Computed values

According to r²SCAN+rVV10, K2Cd2OSe2 [C2/m, #12] has a potassium phonon band centre of 113 cm^-1, a cadmium phonon band centre of 110 cm^-1, an oxygen phonon band centre of 300 cm^-1 and a selenium phonon band centre of 125 cm^-1.

At the r²SCAN+rVV10 level, B2S2O9 [C2, #5] shows a boron phonon band centre of 819 cm^-1, a sulfur phonon band centre of 695 cm^-1 and an oxygen phonon band centre of 579 cm^-1.

According to DFT (r2SCAN), Fe5Ga [Cmmm, #65] has an iron phonon band centre of 213 cm^-1 and a gallium phonon band centre of 180 cm^-1.

At the DFT (r2SCAN) level, Heusler ScPd2In [Fm-3m] shows a scandium phonon band centre of 195 cm^-1, a palladium phonon band centre of 94 cm^-1 and an indium phonon band centre of 125 cm^-1.